First-principles data

B6O3N4 in No. 189 / a fit to the RPA's screening (on r2SCAN's bands) / inverse range of the screening: 1.34 Å⁻¹
Al3AsSb2 in P3m1, -2.4% biaxial strain in the (0001) plane / r2SCAN / lowest optical phonon at the zone centre (negative if imaginary): 49.19 cm⁻¹ / mean lattice thermal conductivity at 300 K: 39.53 W/(m K) / lattice thermal conductivity across the c axis at 300 K: 41.58 W/(m K) / mean lattice thermal conductivity at 300 K with a single isotope of each element: 40.36 W/(m K)
YZnGa in No. 194 / r2SCAN / permittivity at 633 nm (ε1): -4.6 / permittivity at 633 nm (ε2): 13
Li2HgHF6 in No. 12, (100) surface, 11.2-Å-thick slab / r2SCAN+SOC / surface ionization energy: 7.9 eV
AgCdRhCl6 in No. 163 / r2SCAN / mean Bader basin volume (Ag): 19.8 Å³ / mean Bader basin volume (Cd): 16.1 Å³ / mean Bader basin volume (Rh): 13.3 Å³ / mean Bader basin volume (Cl): 26.4 Å³
ZrTa2Mo in No. 71 / r2SCAN / field gradient Vzz (Zr): 5.40 ×10²¹ V/m² / field gradient's asymmetry (Zr): 0.84 / quadrupole coupling size (Zr): 23.0 MHz / highest NQR line (Zr): 6.23 MHz / field gradient Vzz (Ta): 5.32 ×10²¹ V/m² / field gradient's asymmetry (Ta): 0.55
Cd2ZrN2 in P-3m1 / PBEsol (remark: doubtful: the cell is unstable against strain in DFT) / elastic constant C11: 278.4 GPa / elastic constant C12: 88.78 GPa / elastic constant C13: 70.23 GPa / elastic constant C33: 226.1 GPa / elastic constant C44: -24.67 GPa
AgPd2S3 in No. 164 / r2SCAN / energy above hull: 29 meV/atom / cohesive energy: 3.64 eV/atom / density: 6.26 g/cm³
CuGa2Cl8 in P21/c / r2SCAN+rVV10 / mean phonon frequency (Cu): 147 cm-1 / mean phonon frequency (Ga): 191 cm-1 / mean phonon frequency (Cl): 180 cm-1
CdMn2SnCl8 in P2/m / HSE06 / computed least direct gap: 3.84 eV / computed band gap with spin-orbit coupling: 3.67 eV
Co8O2(AsO6)(AsO4)2 in No. 12 / r2SCAN+U / formation energy: -1.4 eV per atom
SrFeO6I in P312, (11-20) surface, 7.8 Å film / PBEsol (remark: not the ground state; doubtful: the cell isn't fully relaxed) / net magnetic moment: 0.3 μB per atom
HoCuGe in No. 186 / r2SCAN / formation energy: -0.8 eV per atom
Zr3Al3Si2 in No. 189 / r2SCAN / permittivity at 633 nm (ε1): 8.5 / permittivity at 633 nm (ε2): 24
Y2GeSe4 in No. 227 / r2SCAN+rVV10 / shear modulus: 9.1 GPa / Young's modulus: 25.8 GPa / Poisson ratio: 0.42 / density: 4.67 g/cm³ / hydrostatic bulk modulus: 51.9 GPa / universal anisotropy index: 0.00
ZrP2O6F2 in No. 164, electron transport / r2SCAN with spin–orbit coupling / highest power factor over relaxation time (300 K): 8.4 ×10¹⁰ W/(m K² s) / highest power factor over relaxation time (600 K): 17 ×10¹⁰ W/(m K² s) / highest power factor over relaxation time (900 K): 28 ×10¹⁰ W/(m K² s)
amorphous SrTiO3, Ge on Ti's site / HSE06 (remark: this method failed its lab check; a learned potential made the glass; the carrier often lies away from the defect) / standard deviation over sites of the transition level above valence band (+1/0): 0.15 eV / standard deviation over sites of the transition level above valence band (0/-1): 0.25 eV / standard deviation over sites of the transition level above valence band (-1/-2): 0.35 eV
Cr3Se8 in R-3 / r2SCAN / plasma frequency: 0.30 eV / rms Fermi velocity: 1.70 ×10⁵ m/s / lowest plasma frequency: 0.27 eV / highest plasma frequency: 0.31 eV / spin polarisation of current: 31 %
YInSe3 in No. 62 / r2SCAN+rVV10 / formation energy: -1.4 eV per atom
CuHg2BS4 in No. 82, (100) surface / r2SCAN / surface ionization energy: 5.1 eV
Sc2As in No. 129, (001) surface, 14.8-Å-thick slab / TASK / work function: 1.5 eV
a-ZrO2-TiO2-HfO2 (39 mol% TiO2 and 10 mol% HfO2, balance ZrO2) / r2SCAN+rVV10 (remark: a learned potential made the glass; this method failed its lab check; its conductivities tend to be low) / Allen-Feldman thermal conductivity (600 K): 1.22 W/(m K)
C10H13Cl3CoN4 in Cc / r2SCAN+rVV10 / hole mass (at 4° from the normal to the bc plane): 25 m_e / hole mass (along b): 34 m_e
K2Zr(BO3)2 in R-3m, interstitial Zr, in the growth that favours it most / r2SCAN with HSE06 band edges (remark: further charges may be stable) / formation energy with Fermi level at valence band top (charge +4): -4.17 eV / formation energy with Fermi level at valence band top (charge +3): -2.51 eV / formation energy with Fermi level at valence band top (charge +2): 0.07 eV / formation energy with Fermi level at valence band top (charge +1): 3.51 eV / formation energy with Fermi level at valence band top (charge 0): 8.29 eV